Simulation summary

formula, symmetry, functional, remark, result
AuIrS2, R-3m, DFT (r2SCAN), -, "unit cell volume (hexagonal axes, Z = 3) 230.6 Å³"
La2Ta2C3, C2/m, DFT (r2SCAN), -, unit cell volume 249.3 Å³; number of atoms in the cell 14
KNaTa₂O₆, "I4/mmm, no. 139", DFT (r2SCAN), -, unit cell volume (40 atoms) 499.6 Å³
PbZrO₃, "Imma, no. 74", DFT (r2SCAN), -, unit cell volume (Z = 4) 283.0 Å³; volume per atom 14.15 Å³
BaSr₂MgO₄, "Cmmm, no. 65", DFT (r2SCAN), -, unit cell volume (Z = 2) 256.8 Å³; volume per atom 16.05 Å³
Bi₄CdTe₇, "P3̄m1, no. 164", r2SCAN+rVV10, -, unit cell volume 405.0 Å³; number of atoms in the cell 12
MnVP₂, "P3̄m1, no. 164", DFT-PBE, -, unit cell volume 52.59 Å³; number of atoms in the cell 4
FeSi, P21/c, vdW-DF2, doubtful: the cell may not be fully relaxed, unit cell volume (Z = 4) 94.38 Å³; volume per atom 11.80 Å³
BiTaS₄, "C2/m, no. 12", DFT (LDA), -, unit cell volume 261.2 Å³; number of formula units Z 2
TiWTe₄, "P6̄m2, no. 187", rev-vdW-DF2, -, unit cell volume 158.7 Å³; number of formula units Z 1
La₂VAlO₆, "P4/mmm, no. 123", DFT-PBE, -, unit cell volume (10 atoms) 115.6 Å³
cubic CaVO₃, "Pm3̄m, no. 221", SCAN+rVV10, -, unit cell volume 53.75 Å³; number of atoms in the cell 5